Computed values

## Ba2In2Sn3 (space group C2/m)
r²SCAN results
46 component of the elastic stiffness tensor in Voigt notation: -4.6 GPa

## SrPd2GeSb (space group P4/nmm)
r²SCAN results
11 component of the elastic stiffness tensor in Voigt notation: 137 GPa
12 component of the elastic stiffness tensor in Voigt notation: 47.4 GPa
13 component of the elastic stiffness tensor in Voigt notation: 73.2 GPa
33 component of the elastic stiffness tensor in Voigt notation: 131 GPa
66 component of the elastic stiffness tensor in Voigt notation: 17.9 GPa

## ordered Cr2Ge0.5Si0.5C (space group P-6m2)
r²SCAN results
11 component of the elastic stiffness tensor in Voigt notation: 210 GPa
12 component of the elastic stiffness tensor in Voigt notation: 83.5 GPa
13 component of the elastic stiffness tensor in Voigt notation: 90.7 GPa
33 component of the elastic stiffness tensor in Voigt notation: 318 GPa
44 component of the elastic stiffness tensor in Voigt notation: 105 GPa

## ScTaPt6 (space group P4/mmm)
r²SCAN results
11 component of the elastic stiffness tensor in Voigt notation: 375 GPa
12 component of the elastic stiffness tensor in Voigt notation: 186 GPa
13 component of the elastic stiffness tensor in Voigt notation: 184 GPa
33 component of the elastic stiffness tensor in Voigt notation: 368 GPa
44 component of the elastic stiffness tensor in Voigt notation: 136 GPa
66 component of the elastic stiffness tensor in Voigt notation: 141 GPa

## Ba2LaMoO6 (space group P2_1/c)
r2SCAN+U results
44 component of the elastic stiffness tensor in Voigt notation: 30.1 GPa
55 component of the elastic stiffness tensor in Voigt notation: 38.2 GPa
66 component of the elastic stiffness tensor in Voigt notation: 56.2 GPa
15 component of the elastic stiffness tensor in Voigt notation: -10.3 GPa
25 component of the elastic stiffness tensor in Voigt notation: 3.3 GPa
35 component of the elastic stiffness tensor in Voigt notation: 5.0 GPa

## Zr3BS2 (space group C2/m)
r²SCAN results
11 component of the elastic stiffness tensor in Voigt notation: 237 GPa
12 component of the elastic stiffness tensor in Voigt notation: 69.7 GPa
13 component of the elastic stiffness tensor in Voigt notation: 90.0 GPa
22 component of the elastic stiffness tensor in Voigt notation: 241 GPa
23 component of the elastic stiffness tensor in Voigt notation: 86.1 GPa
33 component of the elastic stiffness tensor in Voigt notation: 215 GPa

## Sc2Ni12P7 (space group P-6)
r²SCAN results
11 component of the elastic stiffness tensor in Voigt notation: 309 GPa
12 component of the elastic stiffness tensor in Voigt notation: 156 GPa
13 component of the elastic stiffness tensor in Voigt notation: 137 GPa
33 component of the elastic stiffness tensor in Voigt notation: 279 GPa
44 component of the elastic stiffness tensor in Voigt notation: 69.9 GPa

## LaCo2Ga9 (space group P6/mmm)
r²SCAN results
11 component of the elastic stiffness tensor in Voigt notation: 154 GPa
12 component of the elastic stiffness tensor in Voigt notation: 99.9 GPa
13 component of the elastic stiffness tensor in Voigt notation: 55.1 GPa
33 component of the elastic stiffness tensor in Voigt notation: 153 GPa
44 component of the elastic stiffness tensor in Voigt notation: 53.0 GPa

## V4Cr3Ru (space group Pmmm)
r²SCAN results
11 component of the elastic stiffness tensor in Voigt notation: 336 GPa
12 component of the elastic stiffness tensor in Voigt notation: 75.3 GPa
13 component of the elastic stiffness tensor in Voigt notation: 66.9 GPa
22 component of the elastic stiffness tensor in Voigt notation: 269 GPa
23 component of the elastic stiffness tensor in Voigt notation: 133 GPa
33 component of the elastic stiffness tensor in Voigt notation: 268 GPa

## ordered CdTe0.875Se0.125 (space group F-43m)
r2SCAN+rVV10 and r2SCAN results
11 component of the elastic stiffness tensor in Voigt notation: 54.5 GPa
12 component of the elastic stiffness tensor in Voigt notation: 38.7 GPa
44 component of the elastic stiffness tensor in Voigt notation: 19.6 GPa

## C10H8N2O6V2Zn (space group P-1)
r2SCAN+rVV10 results
11 component of the elastic stiffness tensor in Voigt notation: 59.2 GPa
12 component of the elastic stiffness tensor in Voigt notation: 14.4 GPa
13 component of the elastic stiffness tensor in Voigt notation: 18.7 GPa
22 component of the elastic stiffness tensor in Voigt notation: 37.3 GPa
23 component of the elastic stiffness tensor in Voigt notation: 14.6 GPa
33 component of the elastic stiffness tensor in Voigt notation: 35.5 GPa

## RbAg2AuS2 (space group C2/m)
r2SCAN+rVV10 results
46 component of the elastic stiffness tensor in Voigt notation: -5.9 GPa